Computed values

compound; symmetry; functional; result
Na2BaS2; #164; PBEsol; "cell volume 132.5 Å³; number of formula units Z 1"
Hf2SSeTe2; #25; BEEF-vdW; unit cell volume (12 atoms) 354.9 Å³
MnNiCuO4; #91; r2SCAN+U; volume of the unit cell (Z = 4) 282.5 Å³
PbRu2Th2; #65; r2SCAN; "cell volume V 239.8 Å³; number of atoms in the cell 10; volume per atom 23.98 Å³"